When In2NP (P3m1) is calculated with DFT (LDA), the cell volume (Z = 1) is 79.71 Å³.

When tetragonal PtIrHo<sub>2</sub> (No. 123) is calculated with DFT (r2SCAN), the cell volume (4 atoms) is 80.24 Å³.

We ran DFT (r2SCAN) on tetragonal Ni<sub>4</sub>CoFe<sub>5</sub> (No. 83) and found that its cell volume is 112.5 Å³, its number of formula units Z is 1 and its volume per atom is 11.25 Å³.

When rhombohedral MgSrSSe (No. 160) is calculated with DFT (r2SCAN), the unit-cell volume (hexagonal axes, Z = 3) is 285.6 Å³ and the volume per atom is 23.80 Å³.

When monoclinic AlIn<sub>2</sub>Sb<sub>2</sub>As (No. 8) is calculated with DFT (r2SCAN), the volume of the conventional unit cell (12 atoms) is 369.9 Å³ and the volume per atom is 30.82 Å³.

We ran DFT (r2SCAN) on monoclinic sodium tetratungstate (No. 12) and found that its unit cell volume (Z = 2) is 522.1 Å³.

When monoclinic C<sub>2</sub>H<sub>3</sub>CuO<sub>2</sub> (No. 11) is calculated with r2SCAN+rVV10, the unit-cell volume is 290.9 Å³, the number of formula units Z is 4 and the volume per atom is 9.090 Å³.

We ran r2SCAN+rVV10 on tetragonal Ga<sub>3</sub>Pt<sub>4</sub>Cs (No. 123) and found that its cell volume V is 170.2 Å³, its number of atoms in the cell is 8 and its volume per atom is 21.27 Å³.

When rhombohedral AgScTe<sub>2</sub> (No. 160) is calculated with PET-OMAD-S+D3(BJ) (machine-learned potential), the unit cell volume (hexagonal axes, 12 atoms) is 321.9 Å³ and the volume per atom is 26.82 Å³.

We ran r2SCAN+rVV10 on trigonal Al<sub>2</sub>Mg<sub>2</sub>Se<sub>5</sub> (No. 164) and found that its volume of the unit cell (Z = 1) is 208.3 Å³.

We ran SevenNet-l3i5 (machine-learned potential) on rhombohedral Co<sub>4</sub>NiGe<sub>2</sub> (No. 166) and found that its unit cell volume (hexagonal axes) is 260.0 Å³ and its number of formula units Z is 3.

We ran PET-OMAD-S (machine-learned potential) on La8Ag2Al (C2/m) and found that its unit cell volume is 649.9 Å³ and its number of formula units Z is 2.